First-principles data

| Formula | Space group | Theory | Harmonic vibrational entropy at 298 K from r2SCAN [J/(mol K)] | Frequency of the top phonon branch at Γ at the r2SCAN level, ignoring LO-TO splitting [1/cm] | Largest imaginary phonon frequency (r2SCAN, given as negative, 0 if none) [1/cm] | Lowest zone-center optical phonon frequency from r2SCAN (imaginary modes shown as negative) [1/cm] | Mean vibrational frequency from the r²SCAN functional [1/cm] | r2SCAN zero-point vibrational energy [meV per atom] |
|---|---|---|---|---|---|---|---|---|
| orthorhombic intermetallic Ti3MoGa2 | Cmmm | r2SCAN, harmonic | 167.4 | 318 | 0 | 104 | 205 | 38.2 |